DFT results

Crystal	Symmetry	System	Method	Remark	ZPL position for hole capture by a center of charge +1 [eV]	Reorganisation energy λ for hole capture by a centre of charge +1 [eV]	Average phonon energy ⟨ħω⟩ for hole trapping at a defect of charge +1 [meV]	Lower bound on the Huang–Rhys factor S for hole capture in charge state +1	Classical barrier ΔE_b for non-radiative hole capture in the +1 charge state [eV]	PL peak position for radiative hole capture by the +1 charge state [eV]
BaAlNbO5 (barium aluminum niobium oxide)	C2/c	Nb(Al)	r2SCAN with HSE06 band edges	further charges may be stable	3.71	0.81	90	8.9	2.61	2.90